Simulation summary

Crystal & Symmetry & Case & Functional & Result \\
\hline
Pa2ICl8 & C2/m & - & HSE & largest unsigned sphere-projected magnetic moment among protactinium sites 0.42 Bohr magnetons \\
AlRuF$_6$ & R$\bar{3}$ & - & r²SCAN & J$_s$ 0.13 T \\
C12H22B12Cl12N4 & P-1 & - & HSE & calculated lowest direct bandgap 4.76 eV; calculated fundamental gap including spin–orbit effects 4.70 eV \\
Dy3NiSi2 & Pnma & - & r²SCAN & orbital-resolved DOS at E$_F$ for Dy 5d (eV⁻¹ per Dy atom) 0.51; orbital-resolved DOS at E$_F$ for Ni 3d (eV⁻¹ per Ni atom) 0.28; orbital-resolved DOS at E$_F$ for Si 3p (eV⁻¹ per Si atom) 0.18 \\
Sc$_6$ZnSb$_2$ & P$\bar{6}$2m & neutral point defect $\mathrm{Zn_{Sb}}$, 27-atom host supercell & HSE & density of states N(E) averaged over approximately E$_F$ ± 0.4 eV 0.840 states/eV per atom \\
antiperovskite Mg$_3$SbN(2 1 0) surface & - & top layer a half layer of MgSb, then Mg$_2$N & r²SCAN & outward displacement of the outermost Mg atoms relative to the slab centre -0.34 Å; outward displacement of the outermost Sb atoms relative to the slab centre 0.08 Å \\
TiSn$_3$S$_8$ & P3m1 & - & r2SCAN+D3(BJ) & directional harmonic mean hole mass ⟨1/m$_h$*⟩⁻¹ 1.433 m0 \\
Mg$_6$GeO$_8$ & Fm$\bar{3}$m & - & MVS & directional harmonic mean hole mass ⟨1/m$_h$*⟩⁻¹ 2.493 m0 \\
CaZn5 & P6/mmm & - & r²SCAN & average linear thermal expansivity at room temperature 21.0 10⁻⁶/K; fully quasi-harmonic thermal expansion coefficient at room temperature 24.0 10⁻⁶/K; electronic thermal expansion coefficient α$_{el}$ 0.1 10⁻⁶/K; average Gruneisen parameter at room temperature 1.89; thermal pressure coefficient γ$_V$ at room temperature 4.4 MPa/K; zero-point volume expansion 0.64 % of volume \\
Bi2Ti4O11 & C2/c & - & r²SCAN & average on-site force constant of Bi 190 N/m; average on-site force constant of Ti 338 N/m; average on-site force constant of O 195 N/m \\
Zn6Ga5Al & C2/m & - & r²SCAN & worst-axis ρ$_{0λ}$ 13.4 ×10⁻¹⁶ Ω m² \\
Mg$_3$N$_2$ & R$\bar{3}$c & uniaxial strain ∥ [0001]: -1% & GGA-PBEsol & lowest zone-centre optic mode frequency (negative when imaginary) 222.0 1/cm; average κ$_L$ at room temperature 14.86 W/m·K; κ$_{ph}$(300 K) perpendicular to the c axis 14.39 W/m·K; κ$_L$ along the c axis at room temperature 15.80 W/m·K; lattice thermal conductivity (κ$_{xx}$ + κ$_{yy}$ + κ$_{zz}$)/3 at room temperature with one isotope per element 15.51 W/m·K \\
Ti$_6$Fe$_5$Rh & Cmmm & - & r2SCAN+SOC & spin contribution to the magnetization 0.09 T \\
Li$_3$BaReN$_3$ & R$\bar{3}$ & - & r²SCAN & Re–N nearest-neighbor distance 1.87 Å; Li–N nearest-neighbor distance 2.07 Å; Ba–N nearest-neighbor distance 2.82 Å \\
Li3Pb2USe6 & C2/m & - & HSE & calculated lowest direct bandgap 1.55 eV \\
Tl$_2$PuO$_2$Cl$_4$ & C2/m & - & r2SCAN+U & μ_Pu 1.63 Bohr magnetons; μ_O -0.11 Bohr magnetons \\